Computed values

We ran r²SCAN+rVV10, from the elastic constants on hexagonal ZnNaAs (space group P-6m2, hexagonal) and found that its compressional wave speed in the polycrystal is 4.11 km/s, its shear-wave speed in the polycrystal is 2.23 km/s and its elastic Debye temperature is 223 K.